TaNbN2 [Pmm2] / MACE-MPA-0 (machine-learned potential) / unit cell volume: 43.62 Å³ / number of formula units Z: 1 / volume per atom: 10.90 Å³
Na2ScPSe2S2 [P2/m, No. 10] / PET-MAD-S 1.6 (machine-learned potential) / cell volume V: 168.8 Å³ / number of formula units Z: 1
BaLa3Se4 [P63/mmc, No. 194] / r2SCAN+rVV10 / unit-cell volume (16 atoms): 475.2 Å³ / volume per atom: 29.70 Å³
Sr2TiSnO6 [Fm-3m, No. 225] / PET-OMat-S (machine-learned potential) / volume of the conventional unit cell (40 atoms): 523.1 Å³
Ca4As2ClBr [P2/m] / r2SCAN meta-GGA / unit-cell volume: 220.2 Å³ / number of formula units Z: 1 / volume per atom: 27.52 Å³
B2NP [P-4m2, No. 115] / DFT (PBEsol) / unit cell volume: 34.44 Å³ / number of formula units Z: 1
Co2NiCu3 [P-3m1, No. 164] / DFT (PBE) / unit-cell volume (6 atoms): 68.45 Å³ / volume per atom: 11.41 Å³
SiO2 (silicon(IV) oxide) [I41/amd, No. 141] / SevenNet-l3i5 (machine-learned potential) / unit cell volume: 105.9 Å³ / number of atoms in the cell: 12
CuAu-ordered Ga2SbAs / PET-OMat-S (machine-learned potential) / volume of the unit cell (4 atoms): 107.5 Å³
cubic zirconium(IV) carbide / DFT (PBE) / cell volume (Z = 4): 104.5 Å³
HfPtNiZn [Imm2, No. 44] / HSE12s / unit cell volume: 121.5 Å³ / number of formula units Z: 2 / volume per atom: 15.19 Å³
Ba3V2O8 [R-3m] / r2SCAN+rVV10 / volume of the unit cell (hexagonal axes): 610.4 Å³ / number of atoms in the cell: 39
Sc2GeSb [Cmcm, No. 63] / r2SCAN meta-GGA / cell volume (16 atoms): 356.0 Å³
φ-AgIn2 [I4/mcm] / HSE06 hybrid DFT / cell volume V (12 atoms): 272.2 Å³ / volume per atom: 22.68 Å³
Cs3SO4Br [P-43m, No. 215] / HSE06 hybrid DFT / conventional cell volume: 282.2 Å³ / number of formula units Z: 1
rhombohedral diantimony triselenide / vdW-DF2 / unit cell volume (hexagonal axes): 479.9 Å³ / number of atoms in the cell: 15
W4Ag [I4/m, No. 87] / PET-OMAD-S (machine-learned potential) / unit cell volume (Z = 2): 159.5 Å³ / volume per atom: 15.95 Å³
KNa3FeO3 [Cmc21, No. 36] / r2SCAN meta-GGA / unit cell volume: 582.7 Å³ / number of formula units Z: 4
CsOsO4 [I41/a, No. 88] / r2SCAN meta-GGA / volume of the conventional unit cell (24 atoms): 518.6 Å³
HfPdCuSn [F-43m, No. 216] / r2SCAN meta-GGA / conventional cell volume (16 atoms): 271.5 Å³
HfZrSb [C2/c] / HSE06 hybrid DFT / unit cell volume: 531.5 Å³ / number of atoms in the cell: 24
CoP (cobalt monophosphide) [P-6m2, No. 187] / DFT-LDA / cell volume V (2 atoms): 22.81 Å³
Th3Si2 [P4/mbm] / PET-MAD (a learned potential that was trained on r2SCAN), at its own relaxed structure and not DFT's / conventional cell volume (10 atoms): 250.6 Å³
HfTiS2Se2 [P3m1] / PBE+D3(BJ) / unit cell volume: 127.1 Å³ / number of formula units Z: 1 / volume per atom: 21.19 Å³
Hf5VSb2 [I4/mcm, No. 140] / r2SCAN meta-GGA / cell volume V (32 atoms): 672.6 Å³
NaSmP2S6 [P21/c] / r2SCAN+D4 / unit cell volume (40 atoms): 871.2 Å³
TiTe5 [Cmcm] / r2SCAN+rVV10 / unit cell volume: 766.6 Å³ / number of atoms in the cell: 24
CsLiSnCl6 [P312, No. 149] / r2SCAN meta-GGA / cell volume V: 291.1 Å³ / number of atoms in the cell: 9
SrGe2O5 [P-1] / DFT-LDA / conventional cell volume: 184.8 Å³ / number of formula units Z: 2
LaY2O4I [P4/mmm, No. 123] / DFT-LDA / unit cell volume: 143.2 Å³ / number of formula units Z: 1
PbZnO2 [Pmma] / rVV10 / cell volume V (8 atoms): 146.0 Å³ / volume per atom: 18.26 Å³
CH6Br3CaP [P1, No. 1] / r2SCAN+rVV10 / unit cell volume: 868.8 Å³ / number of formula units Z: 4 / volume per atom: 18.10 Å³